{"compound": "AlGe", "space_group": "P-1", "system": "interstitial Ne", "method": "r2SCAN", "binding energy of a single interstitial Ne atom [eV]": -1.82, "relaxation volume of one Ne interstitial [Å^3]": 13.3, "change in the cell's net magnetic moment due to a single neon interstitial [μ_B]": 0.00}